* MoSeTe, 2D sheet, -0.75% biaxial strain in its plane: rSCAN (remark: doubtful) EA 4.91 eV
* TlAl2AsSe6 in P1: HSE06 computed minimum direct band gap 2.18 eV
* B3N2P in Imm2: PET-OMAD-S (machine-learned potential) G_VRH 214.0 GPa, Hill-averaged Young's modulus 505.7 GPa, polycrystalline Poisson's ratio ν (Hill average) 0.182, empirically predicted hardness HV 32.31 GPa, polycrystalline P-wave velocity 12.87 km/s, transverse wave speed cT in a polycrystalline solid 8.029 km/s
* SrBiO3 in P21/c: HSE06 net magnetization 0.00 μB/atom
* CaIrO3-type NaZnF3: r²SCAN Fröhlich αe 3.92, large electron polaron binding energy 203.7 meV, mean LO-phonon energy ELO 49 meV, high-frequency dielectric constant ε∞ used in the polaron model 2.19, total (electronic + ionic) dielectric constant used for polaron modeling 7.6
* Nb3Te4 in P63/m: PBEsol, quasi-harmonic to first order linear thermal expansivity α averaged from 300 K to 1000 K using the PBEsol functional 9.0 ×10⁻⁶ K⁻¹, orientationally averaged linear TEC α at T = 300 K (GGA-PBEsol) 8.7 ×10⁻⁶ K⁻¹, mode-averaged Grüneisen parameter at 300 K calculated with the PBEsol functional 1.10, PBEsol temperature derivative of pressure at constant volume at 300 K 1.74 MPa/K
* vacancy-ordered double perovskite Rb2HfBr6 in Fm-3m: r2SCAN+rVV10 electron band mass 1.65 m0
* Ga2PSb in P3m1, on the lattice of In2PSb: PBEsol near-Fermi-level density of states (DOS, window half-width ≈ 0.2 eV) 0.096 states/eV per atom